Simulation summary

We ran r2SCAN+rVV10 on AuAlSe2 (P-4m2) and found that its unit-cell volume (4 atoms) is 95.80 Å³ and its volume per atom is 23.95 Å³.
When columbite NiNb2O6 is calculated with PBE+U, the cell volume is 417.6 Å³, the number of atoms in the cell is 36 and the volume per atom is 11.60 Å³.
We ran r2SCAN+rVV10 on Au2UTe6 (Cmcm) and found that its cell volume (36 atoms) is 1033 Å³.
When Ca23HfW7PoO48 (P-1) is calculated with r2SCANh, the cell volume is 1031 Å³ and the number of atoms in the cell is 80.